## Ga2PN in P4/mmm
vdW-DF-cx results
remark: doubtful: it includes the strain energy of another functional's geometry
excess enthalpy over a mechanical mixture of Fm-3m GaN and Fm-3m GaP: 397.3 meV atom⁻¹